First-principles data

| crystal | symmetry | theory | energy relative to the P4/mmm structure [meV/atom] |
|---|---|---|---|
| Nb3Ru | Immm, #71 | PET-OMAD-S (machine-learned potential) | 14.63 |